Calculated properties

compound  symmetry  case  functional  remark  result
MnRuSe₂  P4̄m2  -  r2SCAN+rVV10  -  vibrational entropy at 50 K 17.2 J/(mol K); vibrational entropy at 100 K 48.4 J/(mol K); vibrational entropy at 200 K 100.4 J/(mol K); vibrational entropy at 298 K 136.4 J/(mol K); vibrational entropy at 600 K 203.6 J/(mol K); vibrational entropy at 1000 K 254.0 J/(mol K)
FeGa₅Ti  P4/mmm  -  r²SCAN  -  convex hull distance ΔE_hull 30 meV/atom; atomisation energy per atom 3.61 eV/atom; N(EF) 0.35 per eV per atom; unenhanced Sommerfeld coefficient γ 5.81 mJ/(mol K²); mass per unit volume 7.04 g/cc
BCoLaN(100) surface  P4/nmm  12.9-Å-thick slab  PBEsol+DMFT  -  Sommerfeld constant 3.432 mJ/(mol K²)
Co₄TaZn  F4̄3m  -  r²SCAN  -  convex hull distance ΔE_hull 105 meV/atom; atomisation energy per atom 4.76 eV/atom; N(EF) 1.04 per eV per atom; unenhanced Sommerfeld coefficient γ 14.70 mJ/(mol K²); mass per unit volume 10.89 g/cc; formation energy with SOC -0.040 eV/atom
Nb₅Pd₄Pt  P4/mmm  -  r²SCAN  -  convex hull distance ΔE_hull 60 meV/atom; atomisation energy per atom 5.81 eV/atom; N(EF) 0.71 per eV per atom; unenhanced Sommerfeld coefficient γ 16.8 mJ/(mol K²); mass per unit volume 11.19 g/cc; formation energy with SOC -0.383 eV/atom
Hf3Co2Ni  Cmmm  -  r²SCAN  -  convex hull distance ΔE_hull 61 meV/atom; atomisation energy per atom 5.91 eV/atom; N(EF) 0.61 per eV per atom; unenhanced Sommerfeld coefficient γ 8.64 mJ/(mol K²); mass per unit volume 12.41 g/cc; formation energy with SOC -0.391 eV/atom
AuPO4  C2/c  -  r²SCAN  -  vibrational entropy at 50 K 12.0 J/(mol K); vibrational entropy at 100 K 31.8 J/(mol K); vibrational entropy at 200 K 71.4 J/(mol K); vibrational entropy at 298 K 105.6 J/(mol K); vibrational entropy at 600 K 186.0 J/(mol K); vibrational entropy at 1000 K 255.6 J/(mol K)
PtS₆SnV  Cm  -  PBEsol+DMFT  -  Sommerfeld constant 44.181 mJ/(mol K²)
NiPd₃  -  film, in (0001) orientation,, ca. 9 Å thick, outermost palladium exchanged for platinum  PBEsol+DMFT  -  Sommerfeld constant 46.64 mJ/(mol K²)
CoSc₂Zn  P4/mmm  -  r²SCAN  -  convex hull distance ΔE_hull 0.0 meV/atom; atomisation energy per atom 3.94 eV/atom; N(EF) 0.51 per eV per atom; unenhanced Sommerfeld coefficient γ 4.84 mJ/(mol K²); mass per unit volume 5.19 g/cc
Ti5Ni6Zn  Immm  -  r²SCAN  -  convex hull distance ΔE_hull 49 meV/atom; atomisation energy per atom 4.76 eV/atom; N(EF) 0.87 per eV per atom; unenhanced Sommerfeld coefficient γ 24.7 mJ/(mol K²); mass per unit volume 6.90 g/cc
SbSe₂  P3̄m1  -  r2SCAN+rVV10  -  convex hull distance ΔE_hull 57 meV/atom; atomisation energy per atom 2.92 eV/atom; N(EF) 0.52 per eV per atom; unenhanced Sommerfeld coefficient γ 3.69 mJ/(mol K²); mass per unit volume 5.83 g/cc; formation energy with SOC -0.177 eV/atom
B₃Ba₅FO₉  Pnma  -  r²SCAN  -  molar heat capacity at constant volume at 50 K 95 J/(mol K); molar heat capacity at constant volume at 100 K 198 J/(mol K); molar heat capacity at constant volume at 200 K 284 J/(mol K); molar heat capacity at constant volume at 298 K 329 J/(mol K); molar heat capacity at constant volume at 600 K 400 J/(mol K); molar heat capacity at constant volume at 1000 K 428 J/(mol K)
HPRa  R3m  -  r2SCAN+rVV10  -  vibrational entropy at 50 K 18.3 J/(mol K); vibrational entropy at 100 K 41.4 J/(mol K); vibrational entropy at 200 K 74.1 J/(mol K); vibrational entropy at 298 K 96.6 J/(mol K); vibrational entropy at 600 K 140.4 J/(mol K); vibrational entropy at 1000 K 174.9 J/(mol K)
Ti4CoP  I422  -  PBEsol+DMFT  -  Sommerfeld constant 25.356 mJ/(mol K²)
IrTeSe2  P1  -  r²SCAN  -  convex hull distance ΔE_hull 92 meV/atom; atomisation energy per atom 3.84 eV/atom; N(EF) 0.03 per eV per atom; unenhanced Sommerfeld coefficient γ 0.28 mJ/(mol K²); mass per unit volume 8.08 g/cc; formation energy with SOC -0.219 eV/atom
Fe₅Zn₃  Pmm2  -  r²SCAN  -  convex hull distance ΔE_hull 46 meV/atom; atomisation energy per atom 3.44 eV/atom; N(EF) 0.43 per eV per atom; unenhanced Sommerfeld coefficient γ 8.16 mJ/(mol K²); mass per unit volume 7.88 g/cc
CoNiZn₂  P4/mmm  -  PBEsol+DMFT  -  Sommerfeld constant 6.592 mJ/(mol K²)
HgLi₄  I4/m  -  r²SCAN  -  convex hull distance ΔE_hull 0.0 meV/atom; atomisation energy per atom 1.59 eV/atom; N(EF) 0.37 per eV per atom; unenhanced Sommerfeld coefficient γ 4.35 mJ/(mol K²); mass per unit volume 4.29 g/cc; formation energy with SOC -0.264 eV/atom
Ag₂GaTi  P4/mmm  -  PBEsol+DMFT  -  Sommerfeld constant 13.716 mJ/(mol K²)
Al₂CrHf₆  P6̄2m  -  r²SCAN  -  convex hull distance ΔE_hull 57 meV/atom; atomisation energy per atom 5.60 eV/atom; N(EF) 0.75 per eV per atom; unenhanced Sommerfeld coefficient γ 15.93 mJ/(mol K²); mass per unit volume 10.85 g/cc; formation energy with SOC -0.178 eV/atom
HfO₂-Al₂O₃-TiO₂-ZrO₂ glass (18.3 mol% Al₂O₃, 7.1 mol% TiO₂ and 7.1 mol% ZrO₂, balance HfO₂)  -  -  r2SCAN+rVV10  a learned potential made the glass  vibrational entropy S_vib at 300 K 2.18 k_B per atom; zero-point vibrational energy 74.6 meV/atom
ordered Ta₁.₅Nb₀.₅WPt  Pmm2  -  PBEsol+DMFT  -  Sommerfeld constant 7.852 mJ/(mol K²)
NbPt₁₄Ti  P4/mmm  -  r²SCAN  -  convex hull distance ΔE_hull 37 meV/atom; atomisation energy per atom 6.12 eV/atom; N(EF) 0.89 per eV per atom; unenhanced Sommerfeld coefficient γ 33.6 mJ/(mol K²); mass per unit volume 19.45 g/cc; formation energy with SOC -0.433 eV/atom
ordered GaAs₀.₂₅P₀.₇₅  P4̄3m  -  r²SCAN  -  vibrational entropy at 50 K 4.6 J/(mol K); vibrational entropy at 100 K 15.8 J/(mol K); vibrational entropy at 200 K 37.6 J/(mol K); vibrational entropy at 298 K 54.2 J/(mol K); vibrational entropy at 600 K 87.0 J/(mol K); vibrational entropy at 1000 K 111.8 J/(mol K)
zircon-type AsO₄Sm  -  -  r²SCAN  -  molar heat capacity at constant volume at 50 K 18.6 J/(mol K); molar heat capacity at constant volume at 100 K 51.0 J/(mol K); molar heat capacity at constant volume at 200 K 90.0 J/(mol K); molar heat capacity at constant volume at 298 K 111.0 J/(mol K); molar heat capacity at constant volume at 600 K 136.2 J/(mol K); molar heat capacity at constant volume at 1000 K 144.0 J/(mol K)
HfTe₆VZr  R3  -  PBEsol+DMFT  -  Sommerfeld constant 72.846 mJ/(mol K²)
Sc₃YZn₄  P4/mmm  -  r²SCAN  -  convex hull distance ΔE_hull 14 meV/atom; atomisation energy per atom 3.15 eV/atom; N(EF) 0.82 per eV per atom; unenhanced Sommerfeld coefficient γ 15.52 mJ/(mol K²); mass per unit volume 5.16 g/cc
BaY2S4  Pnma  -  r2SCAN+rVV10  -  vibrational entropy at 50 K 21.0 J/(mol K); vibrational entropy at 100 K 70.7 J/(mol K); vibrational entropy at 200 K 159.6 J/(mol K); vibrational entropy at 298 K 221.9 J/(mol K); vibrational entropy at 600 K 339.5 J/(mol K); vibrational entropy at 1000 K 427.7 J/(mol K)
Al₄Rh₃Ru  Pmmm  -  r²SCAN  -  convex hull distance ΔE_hull 0.0 meV/atom; atomisation energy per atom 5.72 eV/atom; N(EF) 0.17 per eV per atom; unenhanced Sommerfeld coefficient γ 3.12 mJ/(mol K²); mass per unit volume 8.15 g/cc
Cu₆FeO₈  Fm3̄m  -  r2SCAN+U  -  convex hull distance ΔE_hull 47 meV/atom; N(EF) 0.06 per eV per atom; unenhanced Sommerfeld coefficient γ 2.1 mJ/(mol K²); mass per unit volume 5.09 g/cc
La2Zn3Ge6  Cmcm  -  r²SCAN  -  convex hull distance ΔE_hull 0.0 meV/atom; atomisation energy per atom 3.72 eV/atom; N(EF) 0.23 per eV per atom; unenhanced Sommerfeld coefficient γ 5.9 mJ/(mol K²); mass per unit volume 6.73 g/cc